Simulation summary

## monoclinic Ba₂BiTaO₆
r2SCAN results
unit cell volume: 315.4 Å³
number of atoms in the cell: 20
volume per atom: 15.77 Å³

## MoRh₂Al (P4/mmm)
PET-OMAD-S (machine-learned potential) results
unit cell volume: 54.76 Å³
number of formula units Z: 1

## YAgHfSe₄ (P4₁22)
HSE06 results
unit cell volume (Z = 4): 752.9 Å³

## Ag₂CuSn (Pmn2₁)
CHGNet 0.3.0 (machine-learned potential) results
unit-cell volume (Z = 2): 142.0 Å³

## YbCuAl2 (R-3m)
r2SCAN results
unit cell volume (hexagonal axes): 638.3 Å³
number of formula units Z: 9
volume per atom: 17.73 Å³

## In₂AlAs₃ (I-4m2)
r2SCAN+rVV10 results
cell volume V (12 atoms): 314.0 Å³

## UPdBi (P6₃mc)
r2SCAN results
conventional cell volume: 149.5 Å³
number of formula units Z: 2

## MoSe2 (Pa-3)
PBEsol results
conventional cell volume (12 atoms): 237.6 Å³

## Fe₂O₃ (Pnnm)
HSE06 results
volume of the unit cell: 159.6 Å³
number of atoms in the cell: 10

## HfSc₂B₆ (P6/mmm)
HSE06 results
volume of the unit cell: 89.22 Å³
number of formula units Z: 1
volume per atom: 9.914 Å³

## Ni5SiO7 (R3m)
r2SCAN+U results
unit cell volume (hexagonal axes, Z = 12): 1463 Å³

## BaSrCeZrO₆ (P2₁)
r2SCAN results
volume of the conventional unit cell (20 atoms): 309.4 Å³

## FeF₄ (P2₁2₁2₁)
r2SCAN+U results
unit-cell volume: 245.8 Å³
number of atoms in the cell: 20

## Sr₂Ag₄Te₃S (Amm2)
PBEsol results
remark: doubtful: it relaxed to a cell whose proportions differ from the given one's by over 8%
unit cell volume (20 atoms): 504.0 Å³
volume per atom: 25.20 Å³

## zinc-blende CdTe (F-43m)
PBEsol results
cell volume: 273.8 Å³
number of atoms in the cell: 8

## MgHf₂B₆ (P6/mmm)
r2SCAN results
cell volume: 87.80 Å³
number of formula units Z: 1